r2SCAN meta-GGA run on AuPtLaCa (#216) finished: energy above hull = 91 meV/atom, cohesive energy = 4.75 eV/atom, states at Fermi level = 0.58 per eV per atom, unenhanced Sommerfeld coefficient = 5.48 mJ/(mol K²), density = 9.92 g/cm³, formation energy with spin-orbit coupling = -0.948 eV/atom
r2SCAN meta-GGA run on doubly substituted Ag9In4 (Ag → Cu at 7 of 36 Ag sites, In → Ga at 3 of 16 In sites) finished: volume change on forming from the elements = -6.89 %, heat of formation = -0.0396 eV/atom, energy above competing phases = 0.028 eV/atom